Computed values

compound	symmetry	method	remark	K/μ	P-wave velocity V_P [km/s]	transverse wave speed c_T [km/s]	average sound velocity [km/s]	Θ_D [K]	glass limit of κ_lat [W m-1 K-1]
orthorhombic Na2AuBi	Cmcm, No. 63	r2SCAN+rVV10	-	1.98	2.56	1.41	1.57	158	0.34
Ti3NiPd3As4	Pm	r2SCAN	metallic, and in good metals electrons carry most of the heat	2.50	5.31	2.71	3.04	357	0.93